compound  symmetry  method  result
Fe1 K2 Mn2 S4  C222, no. 21  PBE  unit cell volume (18 atoms) 396.0 Å³
ThVO4  I41/amd  r²SCANh  cell volume V 348.7 Å³; number of formula units Z 4
Cs1 Sb1 Se2  P2<sub>1</sub>/c, no. 14  r²SCAN+rVV10  unit-cell volume 562.7 Å³; number of formula units Z 4
Ca1 Ge2 Mg1 Mn2  P4mm, no. 99  r2SCAN  volume of the unit cell (6 atoms) 117.4 Å³; volume per atom 19.56 Å³